Ga₂Se₄Sr (space group Cccm)
functional: r²SCAN+rVV10
magnetic moment: 0.00 μB/formula unit

LiAlCl4 (space group Pc)
functional: r²SCAN+rVV10
net moment: 0.00 μB/formula unit

Co₂Ga₃Mn (space group P4/mmm)
functional: PBEsol
remark: other calculations of this phase find no net moment
net magnetic moment: 2.39 μB per formula unit

N₄Sc₄Ti (space group I4/m)
functional: r2SCAN
total magnetic moment per formula unit: 0.00 μB

MnO₃Y (space group P6₃cm)
functional: r²SCAN+U
total magnetic moment: 1.33 μB/formula unit

NaO₁₂Re₃Sr (space group P6₃/m)
functional: HSE06
net magnetic moment: 0.00 μB per formula unit

FeGeMnO₄ (space group Pnma)
functional: r²SCAN+U+rVV10
net moment per formula unit: 0.00 μB

Na2CrSe2 (space group C2/m)
functional: r2SCAN
magnetic moment: 0.00 μB per formula unit

Be₅Co (space group F4̄3m)
functional: r2SCAN
remark: the magnetic order is undecided
total magnetic moment: 0.14 μB per formula unit

Cu4CdP10 (space group R3m)
functional: r2SCAN
total spin moment: 0.00 μB/formula unit

PtNiF2 (space group R-3m)
functional: r2SCAN
remark: doubtful
net moment per formula unit: 2.49 μB

AlLaMoNaO₆ (space group P4/nmm)
functional: HSE06
total spin moment per formula unit: 0.00 μB